Calculated properties

| Formula | Theory | Remark | Spin contribution to the Cu magnetic moment [μB] |
|---|---|---|---|
| green phase BaSm2CuO5 | DFT-PBEsol | 4f moments left out | 0.53 |